Compound; Symmetry; System; Theory; Net spin moment (charge +2) [μB]; Net spin moment (charge +1) [μB]; Net spin moment (charge 0) [μB]
diamond cubic Si; Fd-3m; As on Si's site next to Sb on Si's site; HSE06 hybrid DFT; 0; 1; 0